Simulation summary

crystal & symmetry & functional & result \\
\hline
Cs$_2$SiSe$_4$ & C2/m & hybrid DFT (HSE06) & computed band gap 2.88 eV \\
Sr$_5$SbP$_2$ & I4/mcm & r²SCAN+rVV10 & mean Bader basin volume (Sr) 22.1 Å³; mean Bader basin volume (Sb) 60.2 Å³; mean Bader basin volume (P) 38.6 Å³ \\